{"formula": "CdRh2Ti", "sg": "#123", "xc": "r²SCAN", "mean Bader charge (Ti) [e]": 1.55, "mean Bader charge (Rh) [e]": -0.92, "mean Bader charge (Cd) [e]": 0.28}
{"formula": "BiIO4", "sg": "#29", "xc": "r²SCAN+rVV10", "elastic constant (C11) [GPa]": 119, "elastic constant (C12) [GPa]": 46.9, "elastic constant (C13) [GPa]": 42.6, "elastic constant (C22) [GPa]": 101, "elastic constant (C23) [GPa]": 41.7, "elastic constant (C33) [GPa]": 129}
{"formula": "TaV5Cr6", "sg": "Cmmm", "xc": "r²SCAN", "plasma frequency [eV]": 5.03, "rms Fermi velocity [×10⁵ m/s]": 3.74, "resistivity times mean free path [×10⁻¹⁶ Ω m²]": 8.23, "lowest plasma frequency [eV]": 4.73, "highest plasma frequency [eV]": 5.57, "resistivity times mean free path along best axis [×10⁻¹⁶ Ω m²]": 6.55}
{"formula": "Sc2Se3", "sg": "Fddd", "xc": "r²SCAN", "hole Frohlich coupling": 0.983, "hole polaron binding [meV]": 35, "hole polaron mass [m_e]": 0.64, "mean longitudinal polar phonon [meV]": 35}
{"formula": "Ni4Pt5", "sg": "I4/mmm", "xc": "r²SCAN", "plasma frequency [eV]": 5.34, "rms Fermi velocity [×10⁵ m/s]": 4.75, "resistivity times mean free path [×10⁻¹⁶ Ω m²]": 9.46, "lowest plasma frequency [eV]": 5.16, "highest plasma frequency [eV]": 5.70, "resistivity times mean free path along best axis [×10⁻¹⁶ Ω m²]": 8.61}
{"formula": "a-Hf–La–Zr–O–N (20.6 at.% Hf, 14.9 at.% La, 4.8 at.% Zr, 32.2 at.% O and 27.4 at.% N)", "xc": "r²SCAN+rVV10", "remark": "a learned potential made the glass", "mean Born charge (Hf) [e]": 4.53, "mean Born charge (La) [e]": 4.23, "mean Born charge (N) [e]": -3.34, "mean Born charge (O) [e]": -2.74, "mean Born charge (Zr) [e]": 4.74}
{"formula": "Sc2InAl2N5", "sg": "P-1", "xc": "optB88-vdW", "calculated smallest direct gap [eV]": 2.131}
{"formula": "Li4SrSb2", "sg": "R-3m", "xc": "HSE06", "calculated least direct gap [eV]": 2.07, "calculated band gap with spin-orbit coupling [eV]": 0.96, "calculated least direct gap with spin-orbit coupling [eV]": 1.85}
{"formula": "La3O6Sc", "sg": "#206", "xc": "r²SCAN", "shear modulus [GPa]": 46.3, "Young's modulus [GPa]": 124}
{"formula": "Bi2Se3", "sg": "#11", "case": "for T = 300 K", "xc": "r²SCAN+rVV10", "median speed (heat carriers along the best direction) [km/s]": 1.2, "median lifetime (heat carriers along the best direction) [ps]": 18}
{"formula": "Br4HgTi2", "sg": "#12", "xc": "rSCAN", "remark": "doubtful: it includes the strain energy of another functional's geometry", "formation energy [eV per atom]": -1.20}
{"formula": "MgNi6Ti5", "sg": "#12", "case": "Hf_Ti center (site 2 of 3), 1 out of 10", "xc": "BEEF-vdW", "remark": "doubtful: it includes the strain energy of another functional's geometry", "substitution energy [eV]": -0.03}
{"formula": "As3GePd4(1 1 -1) slab", "sg": "#6", "xc": "r²SCAN", "surface energy [J/m²]": 0.76}
{"formula": "B2BaBi2O7", "sg": "#155", "xc": "r²SCAN", "volume [Å³ per atom]": 14.5}
{"formula": "AlScTe4Zn", "sg": "#82", "xc": "GAM", "remark": "doubtful: it includes the strain energy of another functional's geometry", "formation energy [eV per atom]": -0.28}
{"formula": "F4Pd", "sg": "#43", "xc": "r²SCAN", "electron density of states mass [m_e]": 14, "effective density of conduction states at 300 K [per cm³]": 1.2e+21, "distance to the next conduction band [eV]": 0.23, "hole mass [m_e]": 9.2, "hole density of states mass [m_e]": 8.7, "effective density of valence states at 300 K [per cm³]": 6.5e+20}